| Crystal | Space group | Theory | Remark | Result |
|---|---|---|---|---|
| GeSi$_3$Sn$_2$ | I$\bar{4}$m2 | GFN1-xTB (tight binding) | - | unit cell volume 308.9 Å³; number of formula units Z 2; volume per atom 25.74 Å³ |
| hafnium telluride Hf$_3$Te | Pm$\bar{3}$m | LDA | - | unit cell volume 80.50 Å³; number of formula units Z 1 |
| Bi2CuO4 | P4/ncc | PBEsol | - | unit cell volume 413.0 Å³; number of formula units Z 4; volume per atom 14.75 Å³ |
| ordered ZnTe$_{0.5}$Se$_{0.5}$ | P$\bar{4}$m2 | PET-MAD-S 1.6 (machine-learned potential) | - | unit cell volume (4 atoms) 102.2 Å³ |
| monoclinic molybdenum ditelluride | - | r2SCAN+rVV10 | - | unit cell volume (Z = 4) 313.2 Å³ |
| tantalum vanadium oxide TaVO$_5$ | Pm | PBEsol | - | unit cell volume (Z = 1) 86.96 Å³; volume per atom 12.42 Å³ |
| bismuth manganese platinum oxide BiMnPtO$_5$ | Pbam | r2SCAN | - | unit cell volume (Z = 4) 392.3 Å³ |
| intermetallic CuAl | P3m1 | PET-OMat-S (machine-learned potential) | - | unit cell volume 109.6 Å³; number of atoms in the cell 8; volume per atom 13.70 Å³ |
| Nb3Bi | Pm-3n | PET-OMAD-S (machine-learned potential) | - | unit cell volume (8 atoms) 149.7 Å³ |
| MnGe4S2Se3 | R3m | PET-OMat-S (machine-learned potential) | not the ground state | unit cell volume (hexagonal axes, Z = 3) 658.8 Å³; volume per atom 21.96 Å³ |
| MoSSe | P6$_3$mc | LDA | - | unit cell volume 108.3 Å³; number of atoms in the cell 6 |
| intermetallic HfTiTc | I4mm | PBEsol | - | unit cell volume 100.7 Å³; number of formula units Z 2; volume per atom 16.79 Å³ |
| titanium niobium cobalt silicide TiNb$_3$Co$_2$Si$_4$ | C2 | r2SCAN | - | unit cell volume 278.7 Å³; number of formula units Z 2; volume per atom 13.93 Å³ |
| mercury zinc cadmium selenide HgZnCdSe$_3$ | Cc | HSE06 | - | unit cell volume 648.4 Å³; number of atoms in the cell 24 |
| GaO | P41212 | MACE-MPA-0 (machine-learned potential) | - | unit cell volume 260.9 Å³; number of formula units Z 8 |
| ordered Sn$_{0.6}$Si$_{0.4}$ | R$\bar{3}$m | PBEsol | - | unit cell volume (hexagonal axes, 30 atoms) 852.8 Å³ |
| lead telluride (PbTe) | P6$_3$/mmc | HSE06 | - | unit cell volume 140.7 Å³; number of atoms in the cell 4 |
| barium titanium sulfide BaTiS$_4$ | C2/c | r2SCAN+rVV10 | - | unit cell volume 658.3 Å³; number of formula units Z 4 |
| Cr$_2$CuO$_{14}$P$_4$ | P2$_1$/c | r2SCAN+U | - | unit cell volume (Z = 2) 520.0 Å³ |
| magnesium cobalt oxide MgCo$_4$O$_8$ | R3m | r2SCAN+U | - | unit cell volume (hexagonal axes, Z = 3) 399.8 Å³ |
| bcc indium | - | MACE-MPA-0 (machine-learned potential) | - | unit cell volume 55.00 Å³; number of atoms in the cell 2 |
| intermetallic Ru$_3$CuAl$_4$ | P4/mmm | r2SCAN+SOC | - | unit cell volume (Z = 1) 105.5 Å³; volume per atom 13.18 Å³ |
| indium gallium antimonide In$_3$GaSb$_4$ | P$\bar{4}$3m | PET-OMAD-S (machine-learned potential) | - | unit cell volume 264.0 Å³; number of formula units Z 1 |
| intermetallic Fe$_4$Co$_3$Ni | I4/mmm | EAM (force field) | - | unit cell volume (16 atoms) 182.6 Å³ |
| yttrium manganese bismuth oxide Y$_3$Mn$_2$Bi$_3$O$_{14}$ | R$\bar{3}$m | PBE+U | - | unit cell volume (hexagonal axes) 912.1 Å³; number of formula units Z 3 |
| monoclinic LaScCu2O4 | C2/m | PBE | - | unit cell volume 250.6 Å³; number of formula units Z 2 |
| ordered Si$_{0.5}$Sn$_{0.5}$ | Fm$\bar{3}$m | GFN1-xTB (tight binding) | - | unit cell volume (8 atoms) 157.2 Å³; volume per atom 19.65 Å³ |
| STb$_2$Te | P6$_3$/mmc | r2SCAN | - | unit cell volume 200.0 Å³; number of formula units Z 2 |
| COZr$_2$ | P4/mmm | AM05 | - | unit cell volume (4 atoms) 48.73 Å³ |
| dysprosium gallium telluride Dy$_3$GaTe$_2$ | C2/m | r2SCAN | - | unit cell volume 677.8 Å³; number of formula units Z 4 |
| molybdenum palladium silicide MoPd$_3$Si$_2$ | P4/mmm | SevenNet-l3i5 (machine-learned potential) | - | unit cell volume 86.89 Å³; number of formula units Z 1 |
| intermetallic Ti$_3$TaNi$_2$ | Fmm2 | PBEsol | - | unit cell volume 348.0 Å³; number of formula units Z 4 |